Calculated properties

r²SCAN gives Al₄PtFe₃ (Pmmm) a cell volume per atom of 13.1 Å^3/atom.